Crystal	Symmetry	Case	Method	Result
Ti3ZrBa4O12	R-3m	free carriers (electrons)	r2SCAN + spin-orbit coupling	highest power factor over relaxation time (with a coefficient of at least 100 microvolt per K, 300 K) 3.4 ×10¹⁰ W/(m K² s)
Zr4Si2CN	P-3m1	(0001) plane strained biaxially by -2.25%	r2SCAN	density of states within about 0.2 eV of the Fermi level 0.326 states/eV per atom; energy relative to the unstrained cell 13.20 meV/atom; mean in-plane stress, positive in tension -6.172 GPa
Ni2Ag2AsP	P4mm	-	r2SCAN	density of states within about 0.2 eV of the Fermi level 0.688 states/eV per atom; Drude plasma energy (mean over directions) 5.326 eV; Drude plasma energy (in the basal plane) 5.691 eV; Drude plasma energy (along c) 4.508 eV; resistivity times mean free path, ρλ (mean over directions) 8.907 10⁻¹⁶ Ω m²; resistivity times mean free path, ρλ (in the basal plane) 7.930 10⁻¹⁶ Ω m²
ZnSe/ZnS1−xTex (x = 0.3125) heterojunction (substrate: ZnSe(001))	-	-	HSE06 + spin-orbit coupling	theoretical first layer's gap 2.323 eV
Rh2PdCuO6	Cmmm	-	r2SCAN+U	electrons per atom (filled shells, Cu 3d) 9.3; band centre from the Fermi level (filled shells, Cu 3d) -3.79 eV; electrons per atom (filled shells, Pd 4d) 8.3; band centre from the Fermi level (filled shells, Pd 4d) -3.07 eV; electrons per atom (filled shells, Rh 4d) 7.0; band centre from the Fermi level (filled shells, Rh 4d) -3.09 eV
Pt4Os	I4/m	-	r2SCAN	volume 15 Å³ per atom
K2SiP2	Ibam	electrons	r2SCAN + spin-orbit coupling	highest power factor over relaxation time (300 K) 8.3 ×10¹⁰ W/(m K² s); highest power factor over relaxation time (600 K) 24 ×10¹⁰ W/(m K² s); highest power factor over relaxation time (900 K) 43 ×10¹⁰ W/(m K² s)
TaPt3/InAlAs2(110) metal-semiconductor junction	-	-	r2SCAN	interface energy 0.87 J/m²
AgLaBaTe2S	Cmcm	evaluated at temperature T = 300 K	r2SCAN+rVV10	lattice thermal conductivity (a) 2.3 W/(m K); lattice thermal conductivity (b) 1.5 W/(m K); lattice thermal conductivity (c) 2.0 W/(m K)
Na2InGaH4	Amm2	+2.4% uniaxial strain along [001]	r2SCAN	lattice constant a 4.553 Å; lattice constant b 4.978 Å; lattice constant c 11.61 Å; density 2.961 g/cm³; mean distance to the nearest neighbour 1.904 Å; shortest distance from Na to its first shell of neighbours 2.434 Å
Bi5In2Ga3	I-4m2	(100) plane strained biaxially by +1.6%	r2SCAN	lowest optical phonon at the zone centre (negative if imaginary) 26.74 cm⁻¹
HfO2(001) [P4_2/nmc] covered by Cu(100) [Fm-3m]	-	-	r2SCAN+rVV10	shortest distance across 1.98 Å; interface dipole 0.287 eV
Cu2CoFe3P6O24	P1	-	r2SCAN+U	states at the Fermi level per eV per atom of its element (Cu 3d) 0.077; states at the Fermi level per eV per atom of its element (Co 3d) 0.16; states at the Fermi level per eV per atom of its element (Fe 3d) 0.14; states at the Fermi level per eV per atom of its element (P 3p) 0.005; states at the Fermi level per eV per atom of its element (O 2p) 0.28
GaCu2BSe4	I-4	-	HSE06	theoretical least direct gap 2.12 eV; theoretical band gap with spin-orbit coupling 2.06 eV; density 5.57 g/cm³; energy above competing phases 9 meV/atom
tellurium trioxide	C2/m	-	r2SCAN+rVV10 shifted to the HSE06 gap	refractive index at 589 nm (perpendicular to the ab plane) 1.85; refractive index at 589 nm (along a) 1.94; refractive index at 589 nm (along b) 1.94
AlZn5Sc2	Amm2	-	r2SCAN	mean Bader basin volume (Sc) 11.6 Å³; mean Bader basin volume (Zn) 18.3 Å³; mean Bader basin volume (Al) 15.8 Å³